Computed values

[vdW-DF3-opt2] SrAuAs in P6_3/mmc: volume of the conventional unit cell (6 atoms) = 147.5 Å³, volume per atom = 24.59 Å³
[DFT (r2SCAN)] KTlPdClBr3 in Pm: volume of the conventional unit cell = 233.2 Å³, number of atoms in the cell = 7
[SevenNet-0+D3(BJ) (machine-learned potential)] Al3GaB2P6 in Pm: volume of the conventional unit cell = 203.6 Å³, number of formula units Z = 1
[DFT (PBEsol)] Pt4Ni in C2/m: volume of the conventional unit cell = 142.6 Å³, number of atoms in the cell = 10, volume per atom = 14.26 Å³
[DFT (r2SCAN)] LaPtGe in Imm2: volume of the conventional unit cell (Z = 4) = 261.1 Å³, volume per atom = 21.76 Å³
[hybrid DFT (HSE06)] strontium orthovanadate in R-3m: volume of the conventional unit cell (hexagonal axes, 39 atoms) = 550.5 Å³
[DFT (PBE)] PtPdNi2 in R3m: volume of the conventional unit cell (hexagonal axes) = 161.6 Å³, number of atoms in the cell = 12
[PET-OMAD-S (machine-learned potential)] rubidium hexachloroplumbate(IV) in Fm-3m: volume of the conventional unit cell = 1063 Å³, number of atoms in the cell = 36
[MACE-MPA-0 (machine-learned potential)] Ta2Nb3C2N3 in Amm2: volume of the conventional unit cell = 224.8 Å³, number of atoms in the cell = 20, volume per atom = 11.24 Å³
[PET-OMat-S (machine-learned potential)] MgScGa in P63/mmc: volume of the conventional unit cell (6 atoms) = 117.3 Å³
[HSE06+D3] zirconium trisulphide in Cmcm: volume of the conventional unit cell = 343.4 Å³, number of atoms in the cell = 16, volume per atom = 21.46 Å³
[HISS] NiSn2 in Fm-3m: volume of the conventional unit cell = 234.7 Å³, number of formula units Z = 4
[r²SCAN+rVV10] C2H12N2O16S3U2 in P1: volume of the conventional unit cell = 794.0 Å³, number of formula units Z = 2, volume per atom = 10.73 Å³
[DFT (r2SCAN)] Sc3InAlN5 in Imm2: volume of the conventional unit cell = 222.6 Å³, number of atoms in the cell = 20
[r²SCAN+rVV10] Pb3Se4 in C2: volume of the conventional unit cell (Z = 4) = 812.8 Å³, volume per atom = 29.03 Å³
[DFT (r2SCAN)] Sr4Ga4Al3Ge16 in P-43n: volume of the conventional unit cell = 1218 Å³, number of atoms in the cell = 54
[DFT (r2SCAN)] RaGa2GeS6 in P1: volume of the conventional unit cell = 241.7 Å³, number of atoms in the cell = 10
[OFR2] PtAs2 in Pa-3: volume of the conventional unit cell (Z = 4) = 214.6 Å³, volume per atom = 17.88 Å³
[DFT (r2SCAN)] DyPdGa2 in Cmcm: volume of the conventional unit cell = 291.0 Å³, number of formula units Z = 4
[PET-OMat-S (machine-learned potential)] CoNiGe4 in P4/mmm: volume of the conventional unit cell (6 atoms) = 91.50 Å³
[mBEEF] Ba2CuAuO4 in P4/mmm: volume of the conventional unit cell = 138.2 Å³, number of atoms in the cell = 8
[r²SCAN+D3(BJ)-ATM] GaAlSb2 in Pmm2: volume of the conventional unit cell = 345.5 Å³, number of atoms in the cell = 12, volume per atom = 28.79 Å³
[MACE-MPA-0 (machine-learned potential)] CoNiSi2 in P21: volume of the conventional unit cell = 87.36 Å³, number of atoms in the cell = 8
[DFT (r2SCAN)] Sr2CuO2(OH)2 in C2/m: volume of the conventional unit cell (Z = 4) = 495.7 Å³, volume per atom = 13.77 Å³